DFT results

monoclinic Bi2Te3 (space group Cm, monoclinic) by rVV10 -> cell volume (Z = 2) 366.3 Å³
trigonal Pt3SSe2Te3 (space group P3m1, trigonal) by BEEF-vdW -> unit cell volume (Z = 1) 220.2 Å³, volume per atom 24.47 Å³
TiAl3-type TaPd3 by DFT (PBEsol) -> volume of the conventional unit cell (8 atoms) 119.4 Å³
tetragonal PtO (space group P42/mmc, tetragonal) by PET-OMat-S (machine-learned potential) -> conventional cell volume 52.62 Å³, number of formula units Z 2
Pd5GaP (space group P4/mmm) by HSE06 hybrid DFT -> unit cell volume 102.8 Å³, number of atoms in the cell 7
orthorhombic AgInTeSe (space group I212121, orthorhombic) by r2SCAN+rVV10 -> cell volume V 486.6 Å³, number of atoms in the cell 16
Lu2CoRu5B4 (space group Cmmm) by PET-OMAD-S (machine-learned potential) -> cell volume V 295.2 Å³, number of formula units Z 2
rhombohedral CdAl4As4S (space group R3m, rhombohedral) by r2SCAN meta-GGA -> conventional cell volume (hexagonal axes, 30 atoms) 697.2 Å³